Computed values

PBE+D3(BJ) gives ReSSe (P3m1, no. 156) a unit cell volume (Z = 4) of 214.4 Å³.
HSE06 predicts that ScPt2Cd (Fmmm, no. 69) has a unit cell volume of 271.7 Å³ and a number of atoms in the cell of 16.
r2SCAN+rVV10 gives Zr2CO2 (P21/m, no. 11) a unit cell volume of 486.0 Å³ and a number of formula units Z of 8.
PBE gives ferroelectric LiNbO3 (R3c) a unit cell volume (hexagonal axes, Z = 6) of 326.9 Å³.
r2SCAN predicts that AuSnSb (C2, no. 5) has a unit cell volume (12 atoms) of 345.1 Å³ and a volume per atom of 28.76 Å³.
PBE predicts that Al5N3As2 (I-4m2) has a unit cell volume (20 atoms) of 294.5 Å³.
r2SCAN predicts that Zn3BiI3 (Pm, no. 6) has a unit cell volume of 249.6 Å³, a number of formula units Z of 1 and a volume per atom of 35.65 Å³.
r2SCAN predicts that Mn3Al2Sn5Si4 (P4/mmm, no. 123) has a unit cell volume (Z = 1) of 251.6 Å³ and a volume per atom of 17.97 Å³.
r2SCAN gives K2LiScBr6 (P4/mcc, no. 124) a unit cell volume of 597.3 Å³ and a number of formula units Z of 2.
r2SCAN+U gives VSO4 (Cmcm, no. 63) a unit cell volume (Z = 4) of 277.7 Å³ and a volume per atom of 11.57 Å³.
PBEsol predicts that Mg2Zn2TeSe3 (R3m, no. 160) has a unit cell volume (hexagonal axes) of 617.5 Å³ and a number of formula units Z of 3.
r2SCAN gives Au2Sn3 (P63/mmc, no. 194) a unit cell volume of 243.3 Å³ and a number of formula units Z of 2.
PBEsol predicts that CaF2 (calcium fluoride) (Pnnm, no. 58) has a unit cell volume of 94.08 Å³ and a number of atoms in the cell of 6.
r2SCAN gives La2MgPd4P3 (P-4m2, no. 115) a unit cell volume of 184.8 Å³ and a number of atoms in the cell of 10.
PBEsol predicts that Fe2PtNi (P3m1, no. 156) (remark: doubtful) has a unit cell volume of 49.54 Å³, a number of atoms in the cell of 4 and a volume per atom of 12.39 Å³.
r2SCAN predicts that CuMg2AlSe4 (Pmn21, no. 31) has a unit cell volume (Z = 2) of 383.0 Å³ and a volume per atom of 23.94 Å³.
r2SCAN gives Fe2Al3Te2 (P2/m, no. 10) a unit cell volume of 300.7 Å³ and a number of atoms in the cell of 14.
PBEsol predicts that MgTl2SiSe4 (I-42m) has a unit cell volume of 409.6 Å³ and a number of formula units Z of 2.
revTPSS predicts that K2LaYO4 (P2/m, no. 10) has a unit cell volume of 139.6 Å³ and a number of atoms in the cell of 8.
r2SCAN gives Cs2RbCeCl6 (Fm-3m, no. 225) a unit cell volume (Z = 4) of 1589 Å³.
r2SCAN gives Mg2AuIn (P4/mmm) a unit cell volume (Z = 2) of 161.4 Å³.
r2SCAN predicts that Cs3AuO (cesium auride oxide) (P63/mmc, no. 194) has a unit cell volume of 380.0 Å³, a number of formula units Z of 2 and a volume per atom of 38.00 Å³.
PET-MAD-S 1.6 (machine-learned potential) predicts that InAlNSb (R3m) has a unit cell volume (hexagonal axes, Z = 3) of 258.8 Å³.
PBEsol predicts that Mg2SiO4 (Fd-3m) has a unit cell volume of 526.9 Å³ and a number of atoms in the cell of 56.
revTPSS gives Na3VB6O13 (P212121) a unit cell volume (92 atoms) of 1012 Å³.
r2SCAN+rVV10 predicts that Pt4S2SeOTe4 (Cm, no. 8) has a unit cell volume (Z = 2) of 494.3 Å³ and a volume per atom of 20.60 Å³.
r2SCANh predicts that Cr3Si (trichromium silicide) (Pm-3n, no. 223) has a unit cell volume (8 atoms) of 113.2 Å³ and a volume per atom of 14.15 Å³.
LDA gives Y4As3Sb (Cmmm, no. 65) a unit cell volume of 388.5 Å³, a number of atoms in the cell of 16 and a volume per atom of 24.28 Å³.
r2SCAN+rVV10 predicts that Nb4Co3Ni3Al2 (Pm, no. 6) has a unit cell volume of 156.6 Å³ and a number of atoms in the cell of 12.
PBEsol predicts that CdHgSe2 (P3m1, no. 156) has a unit cell volume of 114.6 Å³ and a number of formula units Z of 1.
r2SCAN predicts that Sc3Ag2Zn2 (Immm, no. 71) has a unit cell volume of 267.4 Å³, a number of formula units Z of 2 and a volume per atom of 19.10 Å³.
PBE predicts that zincblende gallium phosphide (F-43m, no. 216) has a unit cell volume of 167.1 Å³, a number of atoms in the cell of 8 and a volume per atom of 20.89 Å³.